Simulation summary

Compound & Space group & Case & Method & Result \\
\hline
Bi2Te3-type In₂Te₃ & - & Sc on the In site, 1-in-14 replacement & r2SCAN & density of states within about 0.4 eV of the Fermi energy 0.296 states/eV per atom \\
InTa₂Se₂S₂ & Cc & ordered, space group Cc, 71% unlike pairs & r2SCAN & density of states within about 0.4 eV of the Fermi energy 0.383 states/eV per atom; relative energy E_rel (reference: Imm2 ordering) 3.087 meV per atom \\
Ba5Ga5Sn & P-6m2 & -1.2% biaxial strain in the (0001) plane & LDA & density of states within about 0.4 eV of the Fermi energy 0.430 states/eV per atom \\
Pd₅Hf₃ & P4/mmm & Zn on the Pd site (site 2 of 3), 1-in-20 replacement & MS0 & density of states within about 0.4 eV of the Fermi energy 0.493 states/eV per atom \\
TaVGe & P4/nmm & - & mBEEF & density of states within about 0.4 eV of the Fermi energy 0.525 states/eV per atom \\
NiZr₄Ge & I422 & Sn on the Ge site, 1-in-4 replacement & HSE06 & density of states within about 0.4 eV of the Fermi energy 0.876 states/eV per atom \\
SnGeSi & P-3m1 & neutral Ge-site vacancy, 24 atoms/cell & r2SCAN+SOC & density of states within about 0.4 eV of the Fermi energy 0.267 states/eV per atom \\
BiPt₈PdSc₂ & I4/mmm & mid pair & r2SCAN & density of states within about 0.4 eV of the Fermi energy 0.495 states/eV per atom; pair interaction energy (negative = attractive) 0.006 eV \\
Fe₁₂B₅Si & Immm & neutral Fe-site vacancy (14-fold site), 36 atoms/cell & PBEsol & density of states within about 0.4 eV of the Fermi energy 1.060 states/eV per atom; spin polarization near the Fermi level -2.97 %; M_tot per cell 9.296 μ_B; largest atomic spin magnetic moment 1.448 μ_B \\
BiLa₄As₂Te & P2/m & - & HSE06 & density of states within about 0.4 eV of the Fermi energy 0.276 states/eV per atom \\
Pt₂CoMo & Pmm2 & collinear uudd ordering & r2SCAN & density of states within about 0.4 eV of the Fermi energy 0.639 states/eV per atom; largest atomic spin magnetic moment 2.181 μ_B \\
B2 GaCo & Pm-3m & As on the Ga site, 1-in-16 replacement & PBEsol & density of states within about 0.4 eV of the Fermi energy 0.599 states/eV per atom; spin polarization near the Fermi level 16.88 %; M_tot per cell 4.338 μ_B; largest atomic spin magnetic moment 0.316 μ_B \\